Computed values

Within r2SCAN+rVV10, V$_4$CTe$_5$ in No. 12 is found to have a net magnetic moment μ of 0.00 Bohr magnetons per atom. IrFe$_2$V in No. 123 was studied in DFT (r2SCAN), where its net magnetic moment μ equals 0.92 Bohr magnetons per atom. Within DFT (r2SCAN), CaNi5Si2 in I4/mmm is found to have a net magnetic moment μ of 0.00 Bohr magnetons per atom. CoFe2S4 in Imma was studied in DFT (r2SCAN), where its net magnetic moment μ equals 0.06 Bohr magnetons per atom. Cu$_5$AgF$_{12}$ in No. 2 was studied in r2SCAN+U, where its net magnetic moment μ equals 0.00 Bohr magnetons per atom. Mn2RuAl in F-43m was studied in DFT (r2SCAN), where its net magnetic moment μ equals 0.00 Bohr magnetons per atom. IrLaCa$_2$Ba in No. 123 was studied in DFT (r2SCAN), where its net magnetic moment μ equals 0.00 Bohr magnetons per atom. Sc4C2Bi in R-3m was studied in DFT (r2SCAN), where its net magnetic moment μ equals 0.00 Bohr magnetons per atom. Within r2SCAN+rVV10, CrIn$_2$Te$_6$ in No. 1 is found to have a net magnetic moment μ of 0.00 Bohr magnetons per atom. Within DFT (r2SCAN), Ga$_3$Ti$_5$Zr in No. 193 is found to have a net magnetic moment μ of 0.00 Bohr magnetons per atom. AgNiPt$_4$ in No. 123 ((100)-layered antiferromagnetic order) was studied in DFT (PBEsol), where its net magnetic moment μ equals 0.00 Bohr magnetons per atom. IrCs$_4$O$_4$ in No. 12 was studied in DFT (r2SCAN), where its net magnetic moment μ equals 0.33 Bohr magnetons per atom. Within r2SCAN+rVV10, NbRhGe in Pnma is found to have a net magnetic moment μ of 0.00 Bohr magnetons per atom. VRb$_2$IBr$_5$ in No. 44 was studied in r2SCAN+U+rVV10, where its net magnetic moment μ equals 0.11 Bohr magnetons per atom. Within DFT (r2SCAN), GaZnLuO$_4$ in No. 12 is found to have a net magnetic moment μ of 0.00 Bohr magnetons per atom. Within DFT (PBEsol), Rh2Co3 in I4/mmm (at 6 GPa) (remark: doubtful) is found to have a net magnetic moment μ of 0.98 Bohr magnetons per atom. SnScLa$_2$O in No. 123 was studied in DFT (r2SCAN), where its net magnetic moment μ equals 0.00 Bohr magnetons per atom. CuZnNiTeO6 in Ibca was studied in DFT (r2SCAN), where its net magnetic moment μ equals 0.00 Bohr magnetons per atom. Within DFT (r2SCAN), VNb$_2$Ta$_3$ in No. 12 is found to have a net magnetic moment μ of 0.00 Bohr magnetons per atom. TiTaMnNi in F-43m (on the lattice of TiTaMnIr) was studied in hybrid DFT (HSE06), where its net magnetic moment μ equals 0.49 Bohr magnetons per atom. SnCrGeO$_6$ in No. 102 was studied in r2SCAN+U, where its net magnetic moment μ equals 0.22 Bohr magnetons per atom. MgGdB$_5$O$_{10}$ in No. 14 was studied in DFT (r2SCAN), where its net magnetic moment μ equals 0.00 Bohr magnetons per atom. Within DFT (r2SCAN), anatase TiO2 in I41/amd is found to have a net magnetic moment μ of 0.00 Bohr magnetons per atom. Al$_3$Co$_6$Y$_2$B in No. 187 (-3% axial strain in the [0001] direction) was studied in DFT (r2SCAN) (remark: doubtful), where its net magnetic moment μ equals 0.29 Bohr magnetons per atom.